Computed values

* LaRhP (P213): DFT (r2SCAN) imaginary part of the dielectric constant due to interband transitions at 3 eV 12, imaginary part of the dielectric constant due to interband transitions at 5 eV 7.5
* SrZnTeO₅ (C2/c), n-type conduction: HSE06+SOC maximum power factor per unit relaxation time (PF/τ) at room temperature 2.5 ×10¹⁰ W/(m K² s), maximum power factor per unit relaxation time (PF/τ) at 600 K 6.9 ×10¹⁰ W/(m K² s), maximum power factor per unit relaxation time (PF/τ) at 900 K 12 ×10¹⁰ W/(m K² s)